Computed values

LaGaAsBi (space group C2221) was studied in r2SCAN-L, where its computed band gap E$_g$ equals 0.00 eV.
scandium aluminum nitride (ScAl$_5$N$_6$) (space group P-4m2) (-1.6% biaxial strain in the (110) plane) was studied in evGW@r2SCAN (remark: doubtful: the result may have an error that comes from the set-up or the analysis), where its computed direct gap E$_g$,dir equals 4.600 eV.
V$_{Ti}$ in magnesium titanium nitride (Mg$_4$TiN$_4$) (space group P-1) was studied in HSE06, where its (2+/4+) CTL above the VBM equals 1.01 eV, its (2+/4+) CTL below the CBM equals 1.77 eV, its (+/2+) CTL above the VBM equals 1.82 eV and its (+/2+) CTL below the CBM equals 0.96 eV.
barium silver gold nitride (Ba$_6$AgAu$_2$N) (space group R3) was studied in r2SCAN, where its 15 component of the elastic stiffness tensor in Voigt notation equals 3.9 GPa.
intermetallic PuPb (space group Cmmm) was studied in PBEsol, where its density equals 14.16 g cm⁻³, its average nearest-neighbor distance equals 3.329 Å, its lattice parameter along the a axis equals 4.760 Å, its b-axis lattice constant equals 4.775 Å, its c-axis length equals 4.654 Å and its average of the 2 shortest interatomic distances from the Pb site equals 3.329 Å.
Within G0W0 from r2SCAN (with r2SCAN's spin-orbit coupling added), Zn$_5$TeSe$_4$ (space group I-4) is found to have a computed G0W0+SOC direct band gap of 2.40 eV and a computed direct QP gap minus fundamental QP gap (G_0W_0, SOC included) of 0.00 eV.
c-BN(001) with a NbRh$_3$ overlayer was studied in r2SCAN, where its specific interface energy γ$_i$ equals 4.16 J/m².
Within PBEsol, Na$_4$H$_3$F (space group I4/mmm) is found to have a V/N of 13.3 Å^3/atom.
Holes in CuCoSnS4 (space group Imma) was studied in r2SCAN + SOC (remark: The undoped crystal's own electrons and holes change the coefficient by 10 μV/K or more up to 10¹⁹ per cm³ at 600 K and up to 10²⁰ at 900 K, and the second set's often at heavier doping and lower temperature too. Those values, of which some even have their sign reversed, hang on the gap, and on giving electrons and holes the same relaxation time. r2SCAN usually makes a gap too narrow), where its thermoelectric power at 900 K and a carrier density of 1e+18 cm⁻³ equals -169 μV/K, its thermoelectric power at 900 K and a carrier density of 1e+19 cm⁻³ equals -68 μV/K, its thermoelectric power at 900 K and a carrier density of 1e+20 cm⁻³ equals 342 μV/K and its thermoelectric power at 900 K and a carrier density of 1e+21 cm⁻³ equals 221 μV/K.
Within r2SCAN+rVV10, C24H12Cl4O8S8 (space group C2/m) is found to have a V/N of 12.6 Å^3/atom.
C$_{11}$H$_{14}$Cl$_2$N$_2$Sn (space group P-1) was studied in r2SCAN+rVV10, where its hole effective mass m$_h$* at 10° to the [01−1] axis equals 4.0 m₀, its effective mass of holes at 24° to the a-axis equals 6.6 m₀ and its hole effective mass m$_h$* at 5° to the [1−1−1] axis equals 12 m₀.
Within r2SCAN, La3Cu2Ga7 (space group R-3m) is found to have an EFG tensor eigenvalue V$_{zz}$ for Cu of -0.42 ×10²¹ V/m², an asymmetry parameter η of the Cu EFG tensor of 0.00, a magnitude of the Cu quadrupole coupling constant of 2.21 MHz and a highest zero-field quadrupole resonance frequency of the Cu nuclei of 1.11 MHz.
Within r2SCAN+U, lithium plutonium oxide (Li$_6$PuO$_6$) (space group R-3m) is found to have a magnitude of the O quadrupole coupling constant of 2.35 MHz and a highest zero-field quadrupole resonance frequency of the O nuclei of 0.652 MHz.
rubidium scandium zirconium telluride (Rb$_2$Sc$_2$ZrTe$_6$) (space group C2/m) was studied in r2SCAN+rVV10, where its average Bader charge of Rb equals 0.79 e, its average Bader charge of Sc equals 1.70 e, its average Bader charge of Zr equals 1.86 e and its average Bader charge of Te equals -1.14 e.
Within HSE06+D3, an ultrathin sheet of ScClI$_2$ (space group C2/m) (1 layer) is found to have a cleaving energy of 0.11 J/m².
BaCu$_2$SnSe$_4$ (CBTSe) (space group Ama2) was studied in r2SCAN + SOC (remark: The undoped crystal's own electrons and holes change the coefficient by 10 μV/K or more up to 10¹⁹ per cm³ at 900 K, and the second set's often at heavier doping and lower temperature too. Those values, of which some even have their sign reversed, hang on the gap, and on giving electrons and holes the same relaxation time. r2SCAN usually makes a gap too narrow), where its intrinsic S at 600 K equals -488 μV/K and its intrinsic S at 900 K equals -306 μV/K.